First-principles data

## Ca5Cd3Br16 (Cm)
r2SCAN+rVV10 results
electrons per atom (filled shells, Cd 4d): 10
band centre from the valence band top (filled shells, Cd 4d): -6.81 eV
electrons per atom (filled shells, Br 4p): 5.7
band centre from the valence band top (filled shells, Br 4p): -1.10 eV

## BCo3 (Pnma)
r²SCAN results
electrons per atom (filled shells, Co 3d): 7.8
band centre from the Fermi level (filled shells, Co 3d): -2.72 eV
electrons per atom (filled shells, B 2p): 2.8
band centre from the Fermi level (filled shells, B 2p): -4.92 eV

## Sc2CoIr (P4/mmm)
r²SCAN results
electrons per atom (filled shells, Sc 3d): 1.9
band centre from the Fermi level (filled shells, Sc 3d): -2.21 eV
electrons per atom (filled shells, Co 3d): 7.9
band centre from the Fermi level (filled shells, Co 3d): -1.73 eV
electrons per atom (filled shells, Ir 5d): 8.1
band centre from the Fermi level (filled shells, Ir 5d): -2.86 eV

## Ag8Se2Te (Cm)
r²SCAN results
electrons per atom (filled shells, Se 4p): 4.9
band centre from the Fermi level (filled shells, Se 4p): -3.25 eV

## Ag2MgSr6 (Immm)
r²SCAN results
electrons per atom (filled shells, Ag 4d): 9.9
band centre from the Fermi level (filled shells, Ag 4d): -4.99 eV

## CoGa6Rh5 (Immm)
r²SCAN results
electrons per atom (filled shells, Ga 4p): 2.1
band centre from the Fermi level (filled shells, Ga 4p): -4.83 eV

## Au2Ge4TiZr (P4mm)
r²SCAN results
electrons per atom (filled shells, Ge 4s): 1.5
band centre from the Fermi level (filled shells, Ge 4s): -8.56 eV
electrons per atom (filled shells, Ge 4p): 2.8
band centre from the Fermi level (filled shells, Ge 4p): -3.43 eV

## Au2BiCu2 (P4/mbm)
r²SCAN results
electrons per atom (filled shells, Cu 3d): 9.8
band centre from the Fermi level (filled shells, Cu 3d): -2.63 eV
electrons per atom (filled shells, Au 5d): 9.7
band centre from the Fermi level (filled shells, Au 5d): -4.70 eV
electrons per atom (filled shells, Bi 6s): 1.9
band centre from the Fermi level (filled shells, Bi 6s): -10.97 eV

## C20H14Te2 (C2/c)
r2SCAN+rVV10 results
electrons per atom (filled shells, Te 5p): 4.0
band centre from the valence band top (filled shells, Te 5p): -1.60 eV

## AlRh2Zr2 (Immm)
r²SCAN results
electrons per atom (filled shells, Zr 4d): 2.9
band centre from the Fermi level (filled shells, Zr 4d): -2.39 eV
electrons per atom (filled shells, Rh 4d): 8.3
band centre from the Fermi level (filled shells, Rh 4d): -3.10 eV
electrons per atom (filled shells, Al 3p): 2.2
band centre from the Fermi level (filled shells, Al 3p): -3.11 eV

## CaGaIn3Ir (Pmma)
r²SCAN results
electrons per atom (filled shells, Ga 4s): 1.2
band centre from the Fermi level (filled shells, Ga 4s): -6.16 eV
electrons per atom (filled shells, Ga 4p): 2.2
band centre from the Fermi level (filled shells, Ga 4p): -3.23 eV

## CrHgO6Pu (C2/c)
r2SCAN+U results
electrons per atom (filled shells, Hg 5d): 9.7
band centre from the valence band top (filled shells, Hg 5d): -5.83 eV
electrons per atom (filled shells, Cr 3d): 4.0
band centre from the valence band top (filled shells, Cr 3d): -2.69 eV
electrons per atom (filled shells, Pu 6d): 1.6
band centre from the valence band top (filled shells, Pu 6d): -4.72 eV